[GGA-PBEsol] In3AlSbAs3 (Cm): cell volume V (16 atoms) = 451.4 Å³, volume per atom = 28.22 Å³